r2SCAN run on VCs2Se3 in Cmcm (remark: the magnetic order is undecided) finished: magnetic moment = 1.00 μB per formula unit